DFT results

crystal & space group & method & result \\
\hline
Cd7SSe4Te2 & R-3m & GGA-PBEsol & volume of the unit cell (hexagonal axes, Z = 3) 977.7 Å³; volume per atom 23.28 Å³ \\
MgBaC$_2$O$_6$ & #148 & HSE & volume of the unit cell (hexagonal axes, Z = 3) 370.7 Å³ \\
TaCaSrBaO$_6$ & #8 & r²SCAN & volume of the unit cell (Z = 2) 298.9 Å³ \\
NbTa$_2$N$_3$ & #155 & r²SCAN & volume of the unit cell (hexagonal axes, 18 atoms) 195.0 Å³ \\